| Crystal | Space group | Method | Result |
|---|---|---|---|
| MgCuP | F-43m, no. 216 | DFT (r2SCAN) | Cu 3d electron count per atom (filled states) 9.8; centre of gravity of the occupied Cu 3d states with respect to the top of the valence band -2.92 eV; P 3p electron count per atom (filled states) 4.8; centre of gravity of the occupied P 3p states with respect to the top of the valence band -3.84 eV |
| Fe7(HPO4)4(PO4)2 | P-1, no. 2 | r2SCAN+U | O 2p electron count per atom (filled states) 5.1; centre of gravity of the occupied O 2p states with respect to the top of the valence band -5.10 eV |
| Rb2CuHgBr6 | P2_1/c, no. 14 | r2SCAN+U+rVV10 | Rb 4p electron count per atom (filled states) 6.0; centre of gravity of the occupied Rb 4p states with respect to the top of the valence band -9.60 eV; Cu 3d electron count per atom (filled states) 9.5; centre of gravity of the occupied Cu 3d states with respect to the top of the valence band -3.35 eV; Hg 5d electron count per atom (filled states) 9.9; centre of gravity of the occupied Hg 5d states with respect to the top of the valence band -6.22 eV |
| Ba2SnBiSb | Pmmn | r2SCAN+rVV10 | Sb 5p electron count per atom (filled states) 4.2; barycentre of the filled part of the Sb 5p band referenced to the Fermi energy -1.99 eV |
| Ca3NbO6 | R-3, no. 148 | DFT (r2SCAN) | Nb 4d electron count per atom (filled states) 2.5; barycentre of the filled part of the Nb 4d band referenced to the Fermi energy -3.08 eV; O 2p electron count per atom (filled states) 5.1; barycentre of the filled part of the O 2p band referenced to the Fermi energy -1.52 eV |
| Tl2AgInF6 | Fm-3m | DFT (r2SCAN) | Tl 6s electron count per atom (filled states) 1.9; centre of gravity of the occupied Tl 6s states with respect to the top of the valence band -3.83 eV; Tl 6p electron count per atom (filled states) 0.4; centre of gravity of the occupied Tl 6p states with respect to the top of the valence band -4.26 eV; Ag 4d electron count per atom (filled states) 9.9; centre of gravity of the occupied Ag 4d states with respect to the top of the valence band -0.87 eV |
| Cs3PuF7 | Cm, no. 8 | r2SCAN+U | F 2p electron count per atom (filled states) 5.6; centre of gravity of the occupied F 2p states with respect to the top of the valence band -2.43 eV |
| Cs2ZrAs2O6 | P-3m1 | DFT (r2SCAN) | Cs 5p electron count per atom (filled states) 5.9; centre of gravity of the occupied Cs 5p states with respect to the top of the valence band -7.75 eV; Zr 4d electron count per atom (filled states) 1.7; centre of gravity of the occupied Zr 4d states with respect to the top of the valence band -3.92 eV; As 4s electron count per atom (filled states) 1.2; centre of gravity of the occupied As 4s states with respect to the top of the valence band -6.84 eV |